DFT results

Q: What does r2SCAN give for Tl₂Al₂O(PO₄)₂ in #2?
A: The hole effective mass at 16° from the b axis is 1.8 m_0, the m_h at 27° to the (100) plane normal is 6.5 m_0 and the hole effective mass at 2° from the c* axis is 34 m_0.